Simulation summary

CuAuAl₂S₄ (copper gold aluminum sulfide) (I4̄)
functional: MACE-MPA-0+D3(BJ) (machine-learned potential)
remark: doubtful: the cell and its end members may not have kept one structure
mixing energy relative to CuAlS₂ and AuAlS₂ in the I4̄2d structure: 6.140 meV atom⁻¹